Simulation summary

HfTaTi2O8 [Cmmm, orthorhombic] | WC (remark: another spin order may be lower) | net moment: 0.95 μB/formula unit
Ta2WOs [Fm-3m, cubic] | r2SCAN | net moment: 0.00 μB/formula unit
Cd2In3MnS8 [R-3m, rhombohedral] | PBEsol (remark: another spin order may be lower) | net moment: 4.00 μB/formula unit
rock-salt SnS | r2SCAN+rVV10 | net moment: 0.00 μB/formula unit
PtTeI2 [P2_1/m, monoclinic] | r2SCAN+rVV10 | net moment: 0.00 μB/formula unit
VCuAu2 [I-4m2, tetragonal] | HSE12s (remark: not the ground state) | net moment: 3.45 μB/formula unit
KNaGdTaO5 [P4/nmm, tetragonal] | r2SCAN | net moment: 7.00 μB/formula unit
HfNiGe [F-43m, cubic] | r2SCAN | net moment: 0.00 μB/formula unit
In2Te3 [Imm2, orthorhombic] | HSEsol | net moment: 0.00 μB/formula unit
AlB2-type MnB2 | PBE0 (remark: in its own antiferromagnetic order) | net moment: 0.00 μB/formula unit
NdMnReO6 [Pna2_1, orthorhombic] | r2SCAN+U (remark: 4f moments left out) | net moment: 0.00 μB/formula unit
NiBSi9C9 [P3m1, trigonal] | PBE | net moment: 0.38 μB/formula unit
MgFeMo2O8 [P2, monoclinic] | r2SCAN+U | net moment: 0.00 μB/formula unit
Fe2PtMn [I4/mmm, tetragonal] | PBEsol (remark: not the ground state) | net moment: 8.64 μB/formula unit
TmNi2P2 [I4/mmm, tetragonal] | PBEsol (remark: other calculations of this phase find no net moment) | net moment: 1.36 μB/formula unit
Pt5NiAg4 [P4/mmm, tetragonal] | PBEsol (remark: another spin order may be lower) | net moment: 1.41 μB/formula unit